DFT results

| Crystal | Symmetry | Functional | Result |
|---|---|---|---|
| SCBO (SrCu₂(BO₃)₂) | I4̄2m | r²SCAN | incompressibility 79 GPa |
| Li5 P3 Si1 | Cc | r²SCAN | Si 3p orbital occupancy per atom 2.5; P 3p orbital occupancy per atom 4.5; DOS-weighted average of E − E_VBM over occupied P 3p states -1.76 eV |